Cs2Ca2P6O18·2H2O in P2_1/c was studied in r2SCAN meta-GGA, where its elastic constant (C11) equals 59.7 GPa, its elastic constant (C12) equals 25.1 GPa, its elastic constant (C13) equals 21.7 GPa, its elastic constant (C22) equals 53.5 GPa, its elastic constant (C23) equals 16.7 GPa and its elastic constant (C33) equals 54.2 GPa.
Y6MgAl3 in P21/m was studied in r2SCAN meta-GGA, where its elastic constant (C46) equals 20.8 GPa.
Within r2SCAN+rVV10, C12H10CdCl2N2O6 in P2_1/c is found to have a mean Bader basin volume (N) of 14.8 Å³, a mean Bader basin volume (H) of 4.1 Å³, a mean Bader basin volume (Cd) of 15.0 Å³, a mean Bader basin volume (C) of 9.1 Å³, a mean Bader basin volume (O) of 17.1 Å³ and a mean Bader basin volume (Cl) of 29.3 Å³.
OTi3Zn in Cmcm was studied in r2SCAN meta-GGA, where its field gradient Vzz (Zn) equals 6.78 ×10²¹ V/m², its field gradient's asymmetry (Zn) equals 0.48, its quadrupole coupling size (Zn) equals 20.0 MHz, its highest NQR line (Zn) equals 5.76 MHz, its field gradient Vzz (O) equals -1.01 ×10²¹ V/m² and its field gradient's asymmetry (O) equals 0.37.
EuIr2Pa in Pmmn was studied in r2SCAN meta-GGA, where its resistivity times mean free path along worst axis equals 46.7 ×10⁻¹⁶ Ω m².
The (171) surface plane of CuSi4Zr2 in Cmcm was studied in r2SCAN+rVV10, where its work function equals 4.40 eV.
Hf2CoGe2 in C2/m was studied in r2SCAN meta-GGA, where its formation energy equals -0.64 eV/atom.
Ge3La2Pd in Pmm2 was studied in r2SCAN meta-GGA, where its interband ε2 (0.5 eV) equals 35, its interband ε2 (0.75 eV) equals 37, its interband ε2 (1 eV) equals 23, its interband ε2 (1.25 eV) equals 26, its interband ε2 (1.5 eV) equals 24 and its interband ε2 (2 eV) equals 19.
Au7CaZn5 in Imm2 was studied in r2SCAN meta-GGA, where its mean Bader basin volume (Ca) equals 13.0 Å³, its mean Bader basin volume (Au) equals 21.3 Å³ and its mean Bader basin volume (Zn) equals 12.0 Å³.
AgCu2PSe4 in I-42m was studied in HLE17, where its theoretical band gap equals 0.78 eV.
N on Se's site in Mg2TeSe in Cm (site 2a at 0.18 0 0.05) was studied in r2SCAN+rVV10 with HSE06 band edges (remark: further charges may be stable), where its zero phonon line (electron capture at charge 0) equals 2.48 eV, its relaxation energy (electron capture at charge 0) equals 0.69 eV, its mean phonon energy (electron capture at charge 0) equals 21 meV, its lower bound on the Huang Rhys factor (electron capture at charge 0) equals 32.4, its classical barrier to nonradiative capture (electron capture at charge 0) equals 1.15 eV and its emission peak if radiative (electron capture at charge 0) equals 1.79 eV.
a hexagonal AlN(11-20)/trigonal SiO2(10-10) stack was studied in r2SCAN+rVV10 with HSE06 band edges, where its valence offset (film less substrate) equals 2.52 eV and its conduction offset (film less substrate) equals 0.302 eV.
Pt2Ti in I4/mmm was studied in DFT (PBEsol), where its lowest optical phonon at the zone centre (negative if imaginary) equals 91.53 cm⁻¹.
Cl6CsK2Pu in R3 was studied in r2SCAN+U, where its volume equals 36.9 Å³/atom.
Within r2SCAN+rVV10 with HSE06 band edges, Eu on Pt's site in 1T-PtS2 in P-3m1 (in the growth that favours it most) is found to have a formation energy with Fermi level in mid gap of 2.06 eV.
MoTa2Te6 in Cm was studied in r2SCAN+rVV10, where its states at the Fermi level equals 0.55 per eV per atom.